Calculated properties

In the lab, Mn2Si (phase not stated) shows a density of 6.2 g/cm³ (288 K).
Q: What does DFT-r2SCAN give for Mn2Si in I4/mmm?
A: The ΔE_hull is 141 meV/atom, the cohesion energy is 3.91 eV/atom, the Fermi-level density of states is 0.30 per eV per atom, the bare electronic specific heat coefficient γ is 2.16 mJ/(mol K²) and the theoretical density is 6.38 g/cm³.

Q: What does harmonic phonons (r2SCAN+U, with PBEsol+U's Born charges) give for PdCrSbO6 in P42nm?
A: The ratio of upper to lower edge of the lowest phonon band gap (r2SCAN+U, 1 if no gap) is 1.33, the r2SCAN+U ZPE is 77.4 meV/atom, the S_vib (298 K, r2SCAN+U) is 141.3 J/(mol K) and the harmonic isochoric heat capacity at 298 K from r2SCAN with a Hubbard U correction is 159.3 J/(mol K).

Task: estimate the r2SCAN, harmonic result for CuGe12Si16P3 in P1.
Answer: r2SCAN first phonon gap ω_top/ω_bottom (no gap = 1) 1, ZPVE (r²SCAN) 50.5 meV/atom and r2SCAN vibrational entropy at 298 K 768 J/(mol K)

Q: What does PBEsol+DMFT give for Sr2RuAuSi2 in P-4m2?
A: The Sommerfeld coefficient γ is 6.108 mJ/(mol K²).

Q: What does r2SCAN+rVV10 give for a-Ge–Si–Se (43 at.% Ge, 20 at.% Si and 37 at.% Se) (remark: a learned potential made the glass)?
A: The phonon contribution to the entropy at 300 K is 4.14 k_B per atom and the zero-point energy (ZPE) is 35.3 meV/atom.

Task: estimate the DFT-r2SCAN result for Ca2Hf3O8 in C2/m.
Answer: S_vib(50 K) 20 J/(mol K), S_vib(100 K) 66 J/(mol K), S_vib(200 K) 172 J/(mol K), S_vib(298 K) 263 J/(mol K), S_vib(600 K) 460 J/(mol K) and S_vib(1000 K) 619 J/(mol K)

Task: estimate the DFT (LDA) result for K2PtCl6-type K2SiH6 (remark: doubtful).
Answer: direction-averaged CLTE at 300 K 32.23 ppm/K, heat-capacity-weighted average of the mode Grüneisen parameters at 300 K 1.549, constant-pressure heat capacity (Cp) at 300 K 107.82 J/(mol K) and S(298.15 K) 117.54 J/(mol K)

In the lab, LiAlH4 (P21/c) shows a standard entropy of 78.7 J/(mol K) (298 K).
Task: estimate the r2SCAN+rVV10 result for LiAlH4 in I41/a.
Answer: S_vib(50 K) 3.6 J/(mol K), S_vib(100 K) 16.8 J/(mol K), S_vib(200 K) 44.4 J/(mol K), S_vib(298 K) 69.6 J/(mol K), S_vib(600 K) 133.2 J/(mol K) and S_vib(1000 K) 194.4 J/(mol K)

Q: What does DFT-r2SCAN give for NiCu4Zn in C2/m?
A: The ΔE_hull is 43 meV/atom, the cohesion energy is 3.66 eV/atom, the Fermi-level density of states is 0.38 per eV per atom, the bare electronic specific heat coefficient γ is 5.34 mJ/(mol K²) and the theoretical density is 9.09 g/cm³.

Q: What does DFT-r2SCAN give for BiCdS2Cl in Pnma?
A: The CV at 50 K is 47.5 J/(mol K), the CV at 100 K is 84.0 J/(mol K), the CV at 200 K is 110.5 J/(mol K), the CV at 298 K is 118.0 J/(mol K), the CV at 600 K is 123.0 J/(mol K) and the CV at 1000 K is 124.0 J/(mol K).

Q: What does PBEsol+DMFT give for a Ti2FeIr(110) slab in Fm-3m (8.5 Å thick)?
A: The Sommerfeld coefficient γ is 6.072 mJ/(mol K²).

Q: What does PET-OMAD-S (machine-learned potential) give for GaB2NSb2 in P3m1?
A: The S(298.15 K) is 129.48 J/(mol K).

Q: What does DFT-r2SCAN give for Ca3Co4Si4 in I-43m?
A: The ΔE_hull is 8 meV/atom, the cohesion energy is 4.49 eV/atom, the Fermi-level density of states is 0.64 per eV per atom, the bare electronic specific heat coefficient γ is 16.7 mJ/(mol K²) and the theoretical density is 4.37 g/cm³.

Task: estimate the DFT-r2SCAN result for Y2NiIrZn in Imm2.
Answer: ΔE_hull 0.0 meV/atom, cohesion energy 4.95 eV/atom, Fermi-level density of states 0.55 per eV per atom, bare electronic specific heat coefficient γ 6.50 mJ/(mol K²), theoretical density 8.56 g/cm³ and heat of formation with spin-orbit effects included -0.647 eV/atom

Task: estimate the PBEsol+DMFT result for CoAu2CuSn2 in Immm (+0.75% uniaxial strain parallel to [100]) (remark: not the ground state).
Answer: Sommerfeld coefficient γ 17.724 mJ/(mol K²)

Task: estimate the DFT-r2SCAN result for BaAu3Sn in I4mm.
Answer: ΔE_hull 15 meV/atom, cohesion energy 3.69 eV/atom, Fermi-level density of states 0.48 per eV per atom, bare electronic specific heat coefficient γ 5.60 mJ/(mol K²), theoretical density 10.98 g/cm³ and heat of formation with spin-orbit effects included -0.576 eV/atom

Task: estimate the DFT-r2SCAN result for Au10ZnIn6 in C2/m.
Answer: ΔE_hull 71 meV/atom, cohesion energy 3.11 eV/atom, Fermi-level density of states 0.29 per eV per atom, bare electronic specific heat coefficient γ 11.6 mJ/(mol K²), theoretical density 13.09 g/cm³ and heat of formation with spin-orbit effects included -0.160 eV/atom

Q: What does PBEsol+DMFT give for a VIrCoAl(110) slab in F-43m (4.2 Å thick)?
A: The Sommerfeld coefficient γ is 16.468 mJ/(mol K²).

Task: estimate the PET-OMAD-S (machine-learned potential) result for PdCuAl2 in Fm-3m.
Answer: lowest zone-center optical phonon frequency (negative if imaginary) 108.3 cm^-1, direction-averaged CLTE at 300 K 19.08 ppm/K, heat-capacity-weighted average of the mode Grüneisen parameters at 300 K 2.764, constant-pressure heat capacity (Cp) at 300 K 96.68 J/(mol K) and S(298.15 K) 132.56 J/(mol K)

When CeRu2Al10 (Cmcm) is measured, the Sommerfeld coefficient is 23 mJ/(mol K²) (YbFe2Al10 type, single crystal, low-temperature ordered state, below 27 K transition, relaxation calorimetry).
Task: estimate the DFT-r2SCAN result for CeRu2Al10 in Cmcm.
Answer: ΔE_hull 0.0 meV/atom, cohesion energy 4.60 eV/atom, Fermi-level density of states 0.25 per eV per atom, bare electronic specific heat coefficient γ 7.8 mJ/(mol K²) and theoretical density 4.80 g/cm³

Task: estimate the DFT-r2SCAN result for La2Zn2In in Cmmm.
Answer: ΔE_hull 22 meV/atom, cohesion energy 3.12 eV/atom, Fermi-level density of states 0.89 per eV per atom, bare electronic specific heat coefficient γ 10.45 mJ/(mol K²) and theoretical density 6.71 g/cm³

Task: estimate the DFT-r2SCAN result for Sc6IrAs2 in P-62m.
Answer: ΔE_hull 33 meV/atom, cohesion energy 5.13 eV/atom, Fermi-level density of states 0.50 per eV per atom, bare electronic specific heat coefficient γ 10.62 mJ/(mol K²), theoretical density 5.57 g/cm³ and heat of formation with spin-orbit effects included -1.015 eV/atom

Task: estimate the DFT-r2SCAN result for CuAu2ZnGa in P21/m.
Answer: ΔE_hull 60 meV/atom, cohesion energy 3.14 eV/atom, Fermi-level density of states 0.23 per eV per atom, bare electronic specific heat coefficient γ 2.75 mJ/(mol K²), theoretical density 12.9 g/cm³ and heat of formation with spin-orbit effects included -0.141 eV/atom

Q: What does DFT-r2SCAN give for TmFe2Si2 in I4/mmm?
A: The ΔE_hull is 0.0 meV/atom, the Fermi-level density of states is 0.29 per eV per atom, the bare electronic specific heat coefficient γ is 3.35 mJ/(mol K²), the theoretical density is 7.37 g/cm³ and the net magnetic moment excluding 4f moments is 4.97 μB per formula unit.